Computed values

Within HSE06 + spin-orbit coupling, In0.4375Al0.5625P/In0.25Ga0.75As0.125P0.875 on GaAs(001) is found to have a hole barrier from the first layer into the second layer of -0.455 eV, a theoretical energy gap of the first layer of 2.177 eV and a theoretical energy gap of the second layer of 1.879 eV.

Within HSE06 + spin-orbit coupling, the AlN/GaN heterojunction on a (0001) Al$_{0.5}$Ga$_{0.5}$N substrate (remark: this method failed a lab check: barrier for holes) is found to have a hole barrier from the first layer into the second layer of -0.691 eV. Experiment gives the interface of AlN with GaN a valence band offset of 0.6 eV (GaN's edge is the higher, heterojunction listed as GaN/AlN, on SiC or Al2O3, XPS).

Within a dielectric-dependent hybrid + spin-orbit coupling, the Pb0.5Ca0.5TiO3/LaSc0.75Al0.25O3 heterojunction on a (001) Pb0.5Ca0.5TiO3 substrate is found to have a hole barrier from the first layer into the second layer of 1.440 eV, a theoretical energy gap of the first layer of 2.221 eV and a theoretical energy gap of the second layer of 6.263 eV.

the Ge$_{0.96875}$Si$_{0.03125}$/AlP$_{0.4375}$As$_{0.5625}$ heterojunction on a (110) GaAs substrate was studied in HSE06 + spin-orbit coupling, where its hole barrier from the first layer into the second layer equals 1.388 eV, its theoretical energy gap of the first layer equals 0.720 eV and its theoretical energy gap of the second layer equals 1.989 eV.

Within HSE06 + spin-orbit coupling, the AlSb$_{0.25}$As$_{0.75}$/Ge$_{0.875}$Si$_{0.125}$ heterojunction on a (110) GaAs substrate is found to have a hole barrier from the first layer into the second layer of -0.671 eV, a theoretical energy gap of the first layer of 1.263 eV and a theoretical energy gap of the second layer of 0.764 eV.

β-Al0.75In0.25GaO3/β-Al0.5Ga1.5O3 on β-Ga2O3(001) was studied in a dielectric-dependent hybrid + spin-orbit coupling (remark: this method failed a lab check: barrier for holes), where its hole barrier from the first layer into the second layer equals -0.054 eV.

CaZrO3/Ba0.5Sr0.5TiO3 on CaZrO3(001) was studied in a dielectric-dependent hybrid + spin-orbit coupling, where its hole barrier from the first layer into the second layer equals -0.822 eV, its theoretical energy gap of the first layer equals 6.155 eV and its theoretical energy gap of the second layer equals 3.195 eV.

Within HSE06 + spin-orbit coupling, In0.1875Al0.3125Ga0.5As/ZnSe on Ge(110) is found to have a hole barrier from the first layer into the second layer of 0.891 eV, a theoretical energy gap of the first layer of 1.565 eV and a theoretical energy gap of the second layer of 2.319 eV.